monoclinic YIn$_{3}$S$_{6}$ (space group P2$_{1}$/m), Fe replacing In, reduced coordinates (0.98, 0.25, 0.7), position 2e / r²SCAN with HSE06 band edges (remark: further charges may be stable) / unpaired electron count at charge 0: 5
tetragonal VNi$_{5}$Zn$_{2}$ (space group I4/mmm) / DFT (r2SCAN) / C11: 282 GPa / C12: 148 GPa / C13: 168 GPa / C33: 259 GPa / C44: 134 GPa / C66: 132 GPa
cubic TiVFe$_{4}$ (space group F-43m) / DFT (r2SCAN) / Ti magnetic moment: -0.97 μ_B / V magnetic moment: -2.16 μ_B / Fe magnetic moment: 2.42 μ_B
cubic MnAu$_{3}$ (space group Pm-3m) / SCAN+rVV10 (remark: not the ground state) / net magnetic moment μ: 1.16 μB/atom
tetragonal ZnIn$_{2}$SnN$_{4}$ (space group I-42m) / DFT (r2SCAN) / bulk elastic modulus: 144 GPa
trigonal ordered Ga$_{0.5}$Al$_{0.5}$N (space group P3m1), Si replacing Al, in the growth limit that most favours this defect / r²SCAN with HSE06 band edges / formation energy with the Fermi level at midgap: -0.17 eV
trigonal Cs$_{3}$Tl(SO$_{4}$)$_{2}$ (space group P-3m1) / DFT (r2SCAN) / E$_{hull}$: 20 meV per atom / E$_{coh}$: 4.20 eV per atom / mass per unit volume: 4.72 g/cc / heat of formation with spin-orbit effects included: -1.843 eV per atom
4H-SiC, Sr replacing C, 2a position with (x, y, z) = (0, 0, 0.19) / r²SCAN with HSE06 band edges (remark: further charges may be stable) / unpaired electron count at charge +4: 0.00 / unpaired electron count at charge +3: 1 / unpaired electron count at charge +2: 0.00 / unpaired electron count at charge +1: 1 / unpaired electron count at charge -1: 1